r2SCAN+U run on orthorhombic VO2 (Pbca) finished: ρ_calc = 4.47 g/cc [experiment: VO2 (P21/c): density = 4.65 g/cm³]
GGA-PBE run on tetragonal Ca2As (I4/mmm) finished: ρ_calc = 3.11 g/cc, atomization energy per atom = 3.21 eV atom⁻¹, DOS at the Fermi level = 0.29 per eV per atom
r2SCAN+rVV10 run on monoclinic KRhI4 (P2/c) finished: ρ_calc = 4.78 g/cc, atomization energy per atom = 2.76 eV atom⁻¹
r²SCAN run on tetragonal GdCu2Sn2 (P4/nmm) finished: ρ_calc = 8.49 g/cc, energy above the convex hull of competing phases = 20 meV atom⁻¹, atomization energy per atom = 4.04 eV atom⁻¹, DOS at the Fermi level = 0.30 per eV per atom
r2SCAN+rVV10 run on trigonal Nb3SBr7 (P3m1) finished: ρ_calc = 5.22 g/cc, energy above the convex hull of competing phases = -52 meV atom⁻¹, atomization energy per atom = 4.27 eV atom⁻¹
r2SCAN+rVV10 run on trigonal Cr2CF2 (P-3m1) finished: ρ_calc = 4.85 g/cc, energy above the convex hull of competing phases = 58 meV atom⁻¹, atomization energy per atom = 5.03 eV atom⁻¹
r2SCAN+rVV10 run on orthorhombic LaScOSe2 (Pnma) finished: ρ_calc = 5.69 g/cc, energy above the convex hull of competing phases = 45 meV atom⁻¹, atomization energy per atom = 6.12 eV atom⁻¹
r2SCAN+rVV10 run on tetragonal KSn2Cl5 (I4/mcm) finished: ρ_calc = 3.50 g/cc, energy above the convex hull of competing phases = -15 meV atom⁻¹, atomization energy per atom = 3.32 eV atom⁻¹
r²SCAN run on monoclinic RhIrO4 (P2_1/c) finished: ρ_calc = 9.47 g/cc, atomization energy per atom = 4.96 eV atom⁻¹, DOS at the Fermi level = 0.528 per eV per atom
r²SCAN run on trigonal Mo2C (P-31m) finished: ρ_calc = 9.07 g/cc, energy above the convex hull of competing phases = 19 meV atom⁻¹, atomization energy per atom = 6.41 eV atom⁻¹, DOS at the Fermi level = 0.64 per eV per atom [experiment: Mo2C (hexagonal, P63/mmc): density = 9.12 g/cm³ (theoretical (fully dense)); Mo2C (β, hexagonal, P63/mmc): cohesive energy = 7.18 eV per atom (atomization energy from thermochemical data at 298 K)]
r2SCAN+rVV10 run on monoclinic NaBiSn2Te4 (P2/m) finished: ρ_calc = 6.44 g/cc, energy above the convex hull of competing phases = 31 meV atom⁻¹, atomization energy per atom = 3.01 eV atom⁻¹, DOS at the Fermi level = 0.07 per eV per atom
r²SCAN run on cubic V2O5 (I2_13) finished: ρ_calc = 1.48 g/cc, energy above the convex hull of competing phases = 63 meV atom⁻¹, atomization energy per atom = 5.77 eV atom⁻¹ [experiment: V2O5 (Pmmn): density = 3.357 g/cm³, cohesive energy = 5.68 eV per atom (atomization enthalpy at 298 K, from measured heats, thermochemical cycle)]
r2SCAN+rVV10 run on CsSnBr3 (Pna21) finished: ρ_calc = 4.30 g/cc, energy above the convex hull of competing phases = 0 meV atom⁻¹, atomization energy per atom = 3.09 eV atom⁻¹
r2SCAN+U run on trigonal Cr3O8 (P-3) finished: ρ_calc = 3.09 g/cc, energy above the convex hull of competing phases = 78 meV atom⁻¹
r2SCAN+rVV10 run on orthorhombic CaCl2 (Pnnm) finished: ρ_calc = 2.25 g/cc, energy above the convex hull of competing phases = 10 meV atom⁻¹, atomization energy per atom = 4.41 eV atom⁻¹ [experiment: density = 2.2 g/cm³ (hydrophilite, X-ray), cohesive energy = 4.17 eV per atom (heats of formation)]
r2SCAN+rVV10 run on tetragonal SrBiO2Br (P4/mmm) finished: ρ_calc = 6.58 g/cc, atomization energy per atom = 4.43 eV atom⁻¹
r2SCAN+rVV10 run on Sr2NbN3 (C2/c) finished: ρ_calc = 4.91 g/cc, energy above the convex hull of competing phases = -189 meV atom⁻¹, atomization energy per atom = 5.52 eV atom⁻¹
r²SCAN run on cubic Ba2PaPuO6 (Fm-3m) finished: ρ_calc = 7.87 g/cc, atomization energy per atom = 6.52 eV atom⁻¹ [experiment: density = 8.34 g/cm³ (cubic)]
GGA-PBEsol run on tetragonal TiRuAgCu (I-4m2) finished: ρ_calc = 9.532 g/cc, mean distance to the closest neighbouring atom = 2.548 Å, a = 3.603 Å, unit-cell edge length c = 8.598 Å, avg. NN distance at the Cu site (12 neighbors) = 2.719 Å
r²SCAN run on rhombohedral Ti2Cu4Al (R-3m) finished: ρ_calc = 6.71 g/cc, energy above the convex hull of competing phases = 35 meV atom⁻¹, atomization energy per atom = 4.29 eV atom⁻¹, DOS at the Fermi level = 0.28 per eV per atom
GGA-PBEsol run on tetragonal Ti2Ru (I4/mmm) finished: ρ_calc = 7.37 g/cc, DOS at the Fermi level = 0.96 per eV per atom
r2SCAN+rVV10 run on rhombohedral Zr2CBi2 (R-3m) finished: ρ_calc = 8.99 g/cc, energy above the convex hull of competing phases = 73 meV atom⁻¹, atomization energy per atom = 5.56 eV atom⁻¹, DOS at the Fermi level = 0.48 per eV per atom
r²SCAN run on Sc3Ti2Si3 (P63/mcm) finished: ρ_calc = 3.69 g/cc, atomization energy per atom = 5.23 eV atom⁻¹, DOS at the Fermi level = 0.672 per eV per atom
r²SCAN run on tetragonal Ba2OSe (P4/nmm) finished: ρ_calc = 5.18 g/cc, energy above the convex hull of competing phases = 27 meV atom⁻¹, atomization energy per atom = 4.91 eV atom⁻¹
r2SCAN+rVV10 run on tetragonal LaOs2Ge2 (I4/mmm) finished: ρ_calc = 11.83 g/cc, energy above the convex hull of competing phases = 26 meV atom⁻¹, atomization energy per atom = 6.37 eV atom⁻¹, DOS at the Fermi level = 0.49 per eV per atom
r²SCAN run on TmHg6Tl (P-6m2) finished: ρ_calc = 13.33 g/cc, energy above the convex hull of competing phases = 44 meV atom⁻¹, DOS at the Fermi level = 0.43 per eV per atom
r2SCAN+rVV10 run on cubic ThZr3 (Pm-3m) finished: ρ_calc = 8.41 g/cc, energy above the convex hull of competing phases = 88 meV atom⁻¹, atomization energy per atom = 5.99 eV atom⁻¹, DOS at the Fermi level = 1.15 per eV per atom
r²SCAN run on tetragonal LaRePO (P4/nmm) finished: ρ_calc = 8.74 g/cc, energy above the convex hull of competing phases = 11 meV atom⁻¹, atomization energy per atom = 6.40 eV atom⁻¹, DOS at the Fermi level = 0.31 per eV per atom
r²SCAN run on orthorhombic MnFeCrS4 (Imma) finished: ρ_calc = 3.86 g/cc, energy above the convex hull of competing phases = -12 meV atom⁻¹, atomization energy per atom = 4.23 eV atom⁻¹
r²SCAN run on CoFe2Se4 (C2/m) finished: ρ_calc = 5.89 g/cc, atomization energy per atom = 3.75 eV atom⁻¹, DOS at the Fermi level = 0.24 per eV per atom
r2SCAN+U run on orthorhombic BaVF4 (Cmc2_1) finished: ρ_calc = 4.72 g/cc, energy above the convex hull of competing phases = -9 meV atom⁻¹
r2SCAN+U+rVV10 run on Mn3ScO6 (P1) finished: ρ_calc = 4.79 g/cc, energy above the convex hull of competing phases = 60 meV atom⁻¹